Computed values

formula	space group	system	theory	remark	result
Ti3Nb2In3	Immm	-	DFT-r2SCAN	-	density 7.37 g/cm³
V3Cr3Mn2	Pmmm	Vac_V^{0} (site 3 of 3), pure-element reservoirs, 32-atom supercell	optB86b-vdW	doubtful: it includes the strain energy of another functional's geometry	defect formation energy 3.8 eV
Ba0.631Sr0.369O	Fm-3m	random substitutional alloy	DFT-HSE06	-	calculated band gap 3.7 eV
Ti4C2AsP	P-6m2	-	r²SCAN-L	-	density of states within about 0.2 eV of the Fermi level 0.647 states/eV per atom
CdI2 on PtS2	-	-	r²SCAN+rVV10	-	binding energy 11.7 meV/Å²; spacing 3.58 Å; interface dipole -0.129 eV
AgZn6In	Pmm2	-	DFT-r2SCAN	-	width of hyperbolic range 0.00 eV; mean interband ε2 from 800 to 2500 nm 56
Ca6Al3Si8N18	P1	-	DFT-HSE06	-	calculated band gap 1.5 eV
TiMoTaC3	P3m1	at 12 GPa	DFT-PBEsol	-	calculated band gap 0.0 eV
La2PdAu3Al4	P-4m2	-	DFT-r2SCAN	-	interband ε2 (0.5 eV) 78; interband ε2 (0.75 eV) 42; interband ε2 (1 eV) 35; interband ε2 (1.25 eV) 26; interband ε2 (1.5 eV) 17; interband ε2 (2 eV) 12
Cu2HgSnSe3S	Cm	S vacancy, in the growth that favours it most	r²SCAN with HSE06 band edges	further charges may be stable	formation energy with Fermi level in mid gap 0.98 eV
TlPb3Br7	C2/m	-	r²SCAN+rVV10	-	electron mass (at 19° from the normal to the bc plane) 0.35 m_e; electron mass (along b) 0.52 m_e; electron mass (at 19° from c) 2.0 m_e
CuC6N2H4SCl	Ima2	-	r²SCAN+rVV10	-	bulk over shear modulus 2.93; longitudinal sound speed 3.82 km/s; transverse sound speed 1.85 km/s; mean sound speed 2.08 km/s; Debye temperature 273 K; minimum lattice thermal conductivity 0.82 W/(m K)